Simulation summary

NbW$_4$AlN$_6$ [P3m1, #156]
functional: HSE06
C$_{33}$: 592.7 GPa
C$_{44}$: 55.42 GPa
Poisson's ratio (Hill): 0.397

LaTeO [I4/mmm, #139]
functional: PBEsol
C$_{33}$: 109.5 GPa
C$_{44}$: 6.60 GPa
Poisson's ratio (Hill): 0.360

NdPO4 [P21/c]
functional: MS2
C$_{33}$: 189 GPa
C$_{44}$: 53.6 GPa
C$_{66}$: 53.2 GPa

chalcopyrite AgGaS2 [I-42d]
functional: HSE06+D3
C$_{33}$: 83.0 GPa
C$_{44}$: 23.7 GPa
C$_{66}$: 34.2 GPa
expt.: C33 75.8 GPa (chalcopyrite, Brillouin scattering), C44 24.1 GPa (tetragonal, single crystal, 298 K), C66 30.8 GPa (chalcopyrite, Brillouin scattering)

NbTaInC [P$\bar{3}$m1, #164]
functional: r2SCAN
C$_{33}$: 296.8 GPa
C$_{44}$: 116.9 GPa
Poisson's ratio (Hill): 0.248
polycrystalline longitudinal elastic wave velocity v$_l$: 5.482 km/s
transverse acoustic velocity v$_T$ in polycrystalline form: 3.175 km/s
Debye temperature from elastic constants: 419.2 K

alpha-Sr$_3$(PO$_4$)$_2$ [R$\bar{3}$m, #166]
functional: r²SCAN+D3
C$_{33}$: 214 GPa
C$_{44}$: 51.1 GPa
C$_{66}$: 50.0 GPa

Sn$_2$Pb$_5$Si [R3m, #160]
functional: r2SCAN
C$_{33}$: 64.09 GPa
C$_{44}$: 13.80 GPa
Poisson's ratio (Hill): 0.306
polycrystalline longitudinal elastic wave velocity v$_l$: 2.770 km/s
transverse acoustic velocity v$_T$ in polycrystalline form: 1.464 km/s
Debye temperature from elastic constants: 145.8 K

NbSi$_4$C$_5$ [I$\bar{4}$, #82]
functional: HSE06
C$_{33}$: 331.9 GPa
C$_{44}$: 143.1 GPa
Poisson's ratio (Hill): 0.309
polycrystalline longitudinal elastic wave velocity v$_l$: 9.280 km/s
transverse acoustic velocity v$_T$ in polycrystalline form: 4.878 km/s
Debye temperature from elastic constants: 729.4 K

Cr [Im-3m]
functional: vdW-DF2
C$_{33}$: 382 GPa
C$_{44}$: 85.2 GPa
C$_{66}$: 85.2 GPa
expt.: C44 99 GPa (bcc, 298 K)

NbTa$_2$C$_2$ [R$\bar{3}$m, #166]
functional: PBEsol
C$_{33}$: 508.1 GPa
C$_{44}$: 161.2 GPa
orientationally averaged unscreened plasma frequency: 5.096 eV
unscreened plasma energy in the basal plane: 4.493 eV
ħω_p,c: 6.126 eV
direction-averaged ρλ: 12.85 10⁻¹⁶ Ω m²

PbCrO$_4$ [P2$_1$/c, #14]
functional: HSE06
C$_{33}$: 36.5 GPa
C$_{44}$: 23.8 GPa
C$_{66}$: 16.0 GPa

PtNiSi [P4/nmm, #129]
functional: PBEsol
C$_{33}$: 404.9 GPa
C$_{44}$: 68.84 GPa
Poisson's ratio (Hill): 0.356
polycrystalline longitudinal elastic wave velocity v$_l$: 5.184 km/s
transverse acoustic velocity v$_T$ in polycrystalline form: 2.448 km/s
Debye temperature from elastic constants: 353.1 K

rock-salt LaTe
functional: optB86b-vdW
C$_{33}$: 156 GPa
C$_{44}$: 7.7 GPa
C$_{66}$: 7.7 GPa

SrIrGaO$_6$ [P312, #149]
functional: PBEsol
C$_{33}$: 104.5 GPa
C$_{44}$: 39.25 GPa
Poisson's ratio (Hill): 0.324
polycrystalline longitudinal elastic wave velocity v$_l$: 4.968 km/s
transverse acoustic velocity v$_T$ in polycrystalline form: 2.535 km/s
Debye temperature from elastic constants: 354.6 K

NaCaLaBr$_6$ [P3, #143]
functional: PBEsol
C$_{33}$: 48.73 GPa
C$_{44}$: 21.64 GPa
Poisson's ratio (Hill): 0.313
polycrystalline longitudinal elastic wave velocity v$_l$: 3.468 km/s
transverse acoustic velocity v$_T$ in polycrystalline form: 1.809 km/s
Debye temperature from elastic constants: 200.4 K

hcp Tc
functional: MS2
C$_{33}$: 586 GPa
C$_{44}$: 118 GPa
C$_{66}$: 131 GPa